Calculated properties

Within r2SCAN meta-GGA, HgMgP4Si2 in I-4 is found to have a Hg 5d PDOS per atom integrated over occupied states of 9.9, a normalized first moment of the occupied Hg 5d projected density of states about the VBM of -6.71 eV, a Si 3p PDOS per atom integrated over occupied states of 2.4, a P 3p PDOS per atom integrated over occupied states of 4.1 and a normalized first moment of the occupied P 3p projected density of states about the VBM of -2.67 eV.
AlFeIr2 in P4/mmm was studied in r2SCAN meta-GGA, where its shortest Ir–Al bond length equals 2.59 angstrom and its shortest Ir–Fe bond length equals 2.61 angstrom.
Within r²SCAN+U+rVV10, CaCl6K2Mn in R-3 is found to have a theoretical E_g of 4.92 eV.
Within r2SCAN meta-GGA, a dilute Si solute in Mn2Co2Al7 in C2/m (remark: it replaces Al; with a chemical potential of -0.24 eV for the replaced atom) is found to have a heat of solution with respect to the pure elemental solute of -0.21 eV.
Ba4Bi3O12Sr in C2/m was studied in r2SCAN meta-GGA, where its optical dielectric constant (real part, 633 nm) equals 6.5 and its Im(ε) at 633 nm equals 3.4.
Within r²SCAN+rVV10, the Se4Sn2Zr(100) surface in Pbam is found to have a surface energy γ of 0.21 J/m2.
M'-GdTaO4(001) deposited on cubic BeSe(110) was studied in r²SCAN+rVV10 with HSE06 band edges (remark: 4f levels left out), where its VBO (GdTaO4 relative to BeSe) equals -3.83 eV and its CBO (GdTaO4 relative to BeSe) equals -1.56 eV.
Within HSE06 hybrid DFT, antisite Se on the Mo sublattice (Se_Mo) in MoSeS (molybdenum sulfoselenide) in P-3m1 is found to have a (0/-) level relative to the valence band maximum of 0.68 eV and a (0/-) level's depth below the conduction band minimum of 0.58 eV.
As5AtTe7 in Cm was studied in r²SCAN+rVV10, where its Te 5p PDOS per atom integrated over occupied states equals 4.1, its normalized first moment of the occupied Te 5p projected density of states about the VBM equals -2.66 eV, its At 6p PDOS per atom integrated over occupied states equals 5.0 and its normalized first moment of the occupied At 6p projected density of states about the VBM equals -2.52 eV.
Within r²SCAN+rVV10, the As2CaZn2(10-11) surface in P-3m1 is found to have a VBM depth below vacuum of 4.03 eV.
Within r2SCAN meta-GGA, Nb substituting for Ag in AgGaTe2 in I-42d (25% Nb) is found to have a theoretical largest gap near E_F of 0.242 eV and a theoretical HOMO-LUMO energy gap ΔE_HL of 0.000 eV. In the lab, undoped AgGaTe2 (chalcopyrite, I-42d) shows a band gap of 1.35 eV.
Within r2SCAN meta-GGA, AlF6La in Fm-3m is found to have an elastic tensor component C11 of 215 GPa, an elastic tensor component C12 of 23.0 GPa and an elastic tensor component C44 of 12.5 GPa.